{"formula": "tetragonal CuGa3La", "sg": "I-4m2", "xc": "r2SCAN meta-GGA", "ħω_p [eV]": 4.74, "RMS Fermi velocity [×10⁵ m/s]": 7.87, "ρ_0 × λ [×10⁻¹⁶ Ω m²]": 17.8, "minimum unscreened plasma frequency [eV]": 4.27, "maximum plasma frequency [eV]": 4.96, "resistivity–mean free path product along the best axis [×10⁻¹⁶ Ω m²]": 16.8}
{"formula": "Gd2Ni2O5", "sg": "P4/mmm", "xc": "r²SCAN+U", "m_e* [m0]": 0.89}
{"formula": "trigonal Cr3Hf2N6Nb", "sg": "P3m1", "case": "at 7.5 GPa", "xc": "PBEsol+DMFT", "largest long-lived d-shell local moment in the paramagnetic state [μB]": 2.367, "largest instantaneous d-electron local moment [μB]": 2.725}
{"formula": "trigonal Co2F6Sr", "sg": "P-31m", "xc": "r²SCAN+U and HSE06", "vibrational frequency with the highest IR intensity [1/cm]": 357, "intensity of the strongest IR band [km/mol]": 1105, "IR intensity summed over all modes [km/mol]": 1891, "highest infrared-active longitudinal optical mode frequency [1/cm]": 486}